crystal & symmetry & method & result \\
\hline
C$_{13}$H$_{17}$BrClNO$_2$ & P2$_1$ & r2SCAN+rVV10 & abs(C$_Q$) for Br 519 MHz; highest ν$_{NQR}$(Br) 259 MHz; Cl-site V$_{zz}$ 33.6 ×10²¹ V/m²; Cl quadrupolar asymmetry parameter η$_Q$ 0.05; abs(C$_Q$) for Cl 66.4 MHz; highest ν$_{NQR}$(Cl) 33.2 MHz \\
LaAu$_2$(SO$_4$)$_4$ & C2/m & r2SCAN meta-GGA & abs(C$_Q$) for S 4.88 MHz; highest ν$_{NQR}$(S) 2.52 MHz \\
BaPuCl$_6$ & R$\bar{3}$ & r2SCAN+U & abs(C$_Q$) for Cl 12.0 MHz; highest ν$_{NQR}$(Cl) 6.03 MHz \\
KBiGeTe$_3$ & P3m1 & r2SCAN+rVV10 & abs(C$_Q$) for Bi 43.0 MHz; highest ν$_{NQR}$(Bi) 7.16 MHz; Ge-site V$_{zz}$ -0.34 ×10²¹ V/m²; Ge quadrupolar asymmetry parameter η$_Q$ 0.00; abs(C$_Q$) for Ge 1.61 MHz; highest ν$_{NQR}$(Ge) 0.269 MHz \\
Ba$_2$MgPd$_4$Sb$_3$ & P$\bar{4}$m2 & r2SCAN meta-GGA & abs(C$_Q$) for Mg 6.38 MHz; highest ν$_{NQR}$(Mg) 1.91 MHz \\
La$_3$GaO & P4/mmm & r2SCAN meta-GGA & abs(C$_Q$) for O 1.31 MHz; highest ν$_{NQR}$(O) 0.392 MHz \\
La2Mg6Zn3 & P-62m & r2SCAN meta-GGA & abs(C$_Q$) for Zn 5.41 MHz; highest ν$_{NQR}$(Zn) 1.62 MHz \\
Hf$_4$ZnGeC$_2$ & P$\bar{6}$m2 & r2SCAN meta-GGA & abs(C$_Q$) for Ge 99.7 MHz; highest ν$_{NQR}$(Ge) 16.6 MHz; C-site V$_{zz}$ 0.16 ×10²¹ V/m²; C quadrupolar asymmetry parameter η$_Q$ 0.00 \\
PdPtCuSn & I$\bar{4}$m2 & r2SCAN meta-GGA & abs(C$_Q$) for Cu 16.8 MHz; highest ν$_{NQR}$(Cu) 8.39 MHz; Sn-site V$_{zz}$ -5.74 ×10²¹ V/m²; Sn quadrupolar asymmetry parameter η$_Q$ 0.00 \\
BaSrAuI & R3m & r2SCAN+rVV10 & abs(C$_Q$) for Sr 7.94 MHz; highest ν$_{NQR}$(Sr) 1.32 MHz; I-site V$_{zz}$ 4.22 ×10²¹ V/m²; I quadrupolar asymmetry parameter η$_Q$ 0.00; abs(C$_Q$) for I 70.2 MHz; highest ν$_{NQR}$(I) 21.0 MHz \\
Sr2CaAu & Cmcm & r2SCAN meta-GGA & abs(C$_Q$) for Ca 1.94 MHz; highest ν$_{NQR}$(Ca) 0.408 MHz \\
ScNi$_2$Cu$_3$ & P6/mmm & r2SCAN meta-GGA & abs(C$_Q$) for Ni 2.11 MHz; highest ν$_{NQR}$(Ni) 1.06 MHz; Cu-site V$_{zz}$ 4.41 ×10²¹ V/m²; Cu quadrupolar asymmetry parameter η$_Q$ 0.87; abs(C$_Q$) for Cu 23.4 MHz; highest ν$_{NQR}$(Cu) 13.1 MHz \\
Cs$_2$MnTe$_3$ & Cmcm & r2SCAN+rVV10 & abs(C$_Q$) for Mn 35.5 MHz; highest ν$_{NQR}$(Mn) 10.0 MHz \\
Zr$_5$Ga$_2$Sb & I4/mcm & r2SCAN meta-GGA & abs(C$_Q$) for Sb 38.3 MHz; highest ν$_{NQR}$(Sb) 11.5 MHz \\
RbKZnSn & P2$_1$/m & r2SCAN meta-GGA & abs(C$_Q$) for K 1.04 MHz; highest ν$_{NQR}$(K) 0.565 MHz; Zn-site V$_{zz}$ -12.9 ×10²¹ V/m²; Zn quadrupolar asymmetry parameter η$_Q$ 0.27; abs(C$_Q$) for Zn 38.2 MHz; highest ν$_{NQR}$(Zn) 11.3 MHz \\
Ta$_4$NbCr & P4/mmm & r2SCAN meta-GGA & abs(C$_Q$) for Cr 2.28 MHz; highest ν$_{NQR}$(Cr) 1.14 MHz \\
CaLa$_2$Rh$_4$Sn$_3$ & P$\bar{4}$m2 & r2SCAN meta-GGA & abs(C$_Q$) for La 29.3 MHz; highest ν$_{NQR}$(La) 5.95 MHz \\
Mg$_{14}$GaBi & Amm2 & r2SCAN meta-GGA & abs(C$_Q$) for Bi 99.9 MHz; highest ν$_{NQR}$(Bi) 16.3 MHz \\
Ag$_3$TeI & R3 & r2SCAN+rVV10 & abs(C$_Q$) for I 6.02 MHz; highest ν$_{NQR}$(I) 1.81 MHz \\
LiHF & Fmmm & r2SCAN+rVV10 & abs(C$_Q$) for H 0.218 MHz; highest ν$_{NQR}$(H) 0.165 MHz; F-site V$_{zz}$ -0.33 ×10²¹ V/m²; F quadrupolar asymmetry parameter η$_Q$ 0.08 \\
TaNb2Pt3 & Pmma & r2SCAN meta-GGA & abs(C$_Q$) for Nb 10.1 MHz; highest ν$_{NQR}$(Nb) 1.60 MHz \\
NaC$_6$O$_2$Br$_4$ & P2$_1$/c & r2SCAN+rVV10 & abs(C$_Q$) for O 9.69 MHz; highest ν$_{NQR}$(O) 2.84 MHz \\
V$_3$NiIr$_2$Ga$_2$Al & Amm2 & r2SCAN meta-GGA & abs(C$_Q$) for Ga 24.9 MHz; highest ν$_{NQR}$(Ga) 12.7 MHz; Al-site V$_{zz}$ 1.64 ×10²¹ V/m²; Al quadrupolar asymmetry parameter η$_Q$ 0.49; abs(C$_Q$) for Al 5.81 MHz; highest ν$_{NQR}$(Al) 1.67 MHz \\
BaScMg$_2$ & P4/mmm & r2SCAN meta-GGA & abs(C$_Q$) for Sc 14.0 MHz; highest ν$_{NQR}$(Sc) 3.00 MHz; Mg-site V$_{zz}$ -0.29 ×10²¹ V/m²; Mg quadrupolar asymmetry parameter η$_Q$ 0.00; abs(C$_Q$) for Mg 1.41 MHz; highest ν$_{NQR}$(Mg) 0.423 MHz \\
Ba$_2$SrIn & I$\bar{4}$ & r2SCAN meta-GGA & abs(C$_Q$) for In 94.0 MHz; highest ν$_{NQR}$(In) 15.4 MHz \\
GdLuHg2 & P4/mmm & r2SCAN meta-GGA & abs(C$_Q$) for Lu 273 MHz; highest ν$_{NQR}$(Lu) 58.4 MHz \\
C$_{21}$H$_{15}$BrO & P$\bar{1}$ & r2SCAN+rVV10 & abs(C$_Q$) for Br 551 MHz; highest ν$_{NQR}$(Br) 276 MHz \\
Ag$_3$GeCl$_2$F$_6$ & C2/m & r2SCAN meta-GGA & abs(C$_Q$) for Cl 27.1 MHz; highest ν$_{NQR}$(Cl) 13.7 MHz \\
Ag$_2$FeSbO$_6$ & P2$_1$/c & r2SCAN+U & abs(C$_Q$) for Sb 97.1 MHz; highest ν$_{NQR}$(Sb) 27.6 MHz \\
MgCoB$_4$ & Pbam & r2SCAN meta-GGA & abs(C$_Q$) for Co 81.8 MHz; highest ν$_{NQR}$(Co) 17.4 MHz \\
LaFe$_2$In & Pmma & r2SCAN meta-GGA & abs(C$_Q$) for In 73.7 MHz; highest ν$_{NQR}$(In) 11.5 MHz \\
Hf$_6$MnSb$_2$ & P$\bar{6}$2m & r2SCAN meta-GGA & abs(C$_Q$) for Sb 7.56 MHz; highest ν$_{NQR}$(Sb) 2.23 MHz \\